First-principles data

Formula, Symmetry, Method, Formation energy per P atom by the RPA [eV]
MgNi3P2, C2/m, derived from the RPA on formation and cohesion (on r²SCAN's orbitals), -1.62